Crystal, Space group, Theory, Remark, Result
Mo2SnTa, P42/mmc, r2SCAN, -, cell volume V 136.9 Å³; number of formula units Z 2; volume per atom 17.11 Å³
SrHf4N6, Cmcm, r2SCAN, -, cell volume V (44 atoms) 573.8 Å³; volume per atom 13.04 Å³
CGe2PbSi3Sn, Pm, MACE-MPA-0 (machine-learned potential), doubtful: it relaxed to a cell whose proportions differ from the given one's by over 8%, cell volume V (Z = 1) 176.2 Å³
L11 NiCu, R-3m, PBEsol, -, "cell volume V (hexagonal axes, 6 atoms) 64.88 Å³"
Lu2NiO5, P212121, r²SCAN+U, -, cell volume V (64 atoms) 769.3 Å³
Cl2MoP2W, P-6m2, rVV10, -, cell volume V (6 atoms) 111.0 Å³
AsO4V, Pnna, r2SCAN, -, cell volume V (24 atoms) 286.8 Å³
Li2BaMgAsPO8, P3, PBE, -, cell volume V 171.9 Å³; number of formula units Z 1
N4NbW2Zr, Pmm2, PET-OMat-S (machine-learned potential), -, cell volume V (Z = 1) 86.27 Å³
As2B3InSb2, Amm2, HSE06, -, cell volume V (Z = 2) 307.2 Å³
CoRuZr4, I422, PBEsol, -, cell volume V 224.7 Å³; number of atoms in the cell 12
Cl6GdNp, C2, r²SCAN+rVV10, -, cell volume V (Z = 2) 505.8 Å³
AlB2N2P, P3m1, LAK, -, cell volume V (Z = 1) 58.11 Å³
SrIn2P2, P63/mmc, r²SCAN+rVV10, -, cell volume V 260.6 Å³; number of formula units Z 2; volume per atom 26.06 Å³
As2Se3, R-3m, LDA, -, "cell volume V (hexagonal axes, 15 atoms) 326.4 Å³"
PbZrO3, R3c, LDA, -, cell volume V (hexagonal axes) 414.2 Å³; number of formula units Z 6